Calculations on rubidium thallium fluoride (RbTlF2) (Pmma) ((4+4) SL) with r2SCAN+rVV10 yield a mean interatomic distance between rubidium and its 5 nearest neighbouring atoms of 2.728 Å.